DFT results

Calculations on SnNiCu (space group P6̄2m, no. 189) with PBEsol+DMFT yield a Sommerfeld coefficient γ of 4.299 mJ/(mol K²).